r²SCAN+rVV10 run on cubic HfO₂(110) with a cubic ZrB₁₂(110) overlayer (remark: this method failed a lab check: work of separation) finished: work of separation (WoS) = 2.59 J/m²
r²SCAN+rVV10 run on monoclinic ScAl₃N₄(010) [wurtzite (11-20)] with a cubic BaF₂(111) overlayer finished: work of separation (WoS) = 1.29 J/m², closest atomic contact across the interface = 1.80 angstrom, interface dipole = -1.35 eV
r²SCAN+rVV10 run on trigonal HfSe₂(0001) with a cubic AlAs(110) overlayer finished: work of separation (WoS) = 0.22 J/m², closest atomic contact across the interface = 3.39 angstrom, interface dipole = -0.06 eV
r²SCAN+rVV10 run on Ti(0001) deposited on La₂O₃(0001) (remark: this method failed a lab check: a work of adhesion's change between two substrates) finished: interfacial cleavage energy = 2.14 J/m², work of adhesion (limited to the metal's work of cohesion) = 2.14 J/m², equilibrium contact angle = 96.4 °
r²SCAN+rVV10 run on hexagonal ScAl₃C₃(0001) with a monoclinic TiO(20-1) overlayer (remark: this method failed a lab check: work of separation) finished: work of separation (WoS) = 1.51 J/m²
r²SCAN+rVV10 run on W(110) [Im-3m] with a cubic CoGa(110) overlayer finished: work of separation (WoS) = 4.56 J/m², closest atomic contact across the interface = 2.57 angstrom, junction contact potential = -0.0158 eV
r²SCAN+rVV10 run on cubic LiH(100) with a monoclinic As₂Te₃(100) overlayer finished: work of separation (WoS) = 0.17 J/m², closest atomic contact across the interface = 3.06 angstrom, interface dipole = 0.27 eV
r²SCAN+rVV10 run on Fm-3m Co2MnGe(111) on Fm-3m Cs2SnCl6(111) (remark: this method failed a lab check: work of separation) finished: work of separation (WoS) = 1.49 J/m²
r²SCAN+rVV10 run on trigonal La₂O₃(01-11) with a rhombohedral Sb₂Te₃(0001) overlayer finished: work of separation (WoS) = 0.37 J/m², closest atomic contact across the interface = 3.12 angstrom, interface dipole = 0.25 eV
r²SCAN+rVV10 run on cubic SnTe(110) with a cubic Bi₂Sn₂O₇(110) overlayer finished: work of separation (WoS) = 0.45 J/m², closest atomic contact across the interface = 2.18 angstrom
r²SCAN+rVV10 run on orthorhombic YScO₃(110) with a hexagonal ZnO(10-10) overlayer finished: work of separation (WoS) = 1.53 J/m², closest atomic contact across the interface = 1.97 angstrom, interface dipole = 0.706 eV
r²SCAN+rVV10 run on monoclinic ZrSe₃(001) with a cubic RuS₂(100) overlayer finished: work of separation (WoS) = 0.383 J/m², closest atomic contact across the interface = 3.01 angstrom, interface dipole = 0.290 eV